V₂FePt (space group P4/mmm, #123) by r2SCAN -> EFG tensor eigenvalue Vzz for V 1.04 ×10²¹ V/m², asymmetry parameter of the electric field gradient at V 0.00, unsigned quadrupole coupling constant (QCC) of V 1.31 MHz, highest NQR transition frequency for V 0.280 MHz, EFG tensor eigenvalue Vzz for Fe 1.21 ×10²¹ V/m², asymmetry parameter of the electric field gradient at Fe 0.00
Cs₂Ni₃S₄ (space group Fmmm, #69) by PBEsol+DMFT -> largest lasting magnetic moment of any d shell in the paramagnetic regime 0.016 μB, largest unscreened (instantaneous) d-shell local moment 0.955 μB
Rb₃Dy₃ZrS₈ (space group R3̄m, #166) by HSE06 (remark: 4f levels left out) -> calculated smallest valence-to-conduction band separation at the same k-point 2.73 eV
NbWS₅ (space group Pm, #6) by r2SCAN+rVV10 -> calculated density 5.40 g/cm3, formation energy with respect to competing phases 36 meV per atom, E_coh 5.28 eV atom⁻¹, density of states at the Fermi energy 0.09 per eV per atom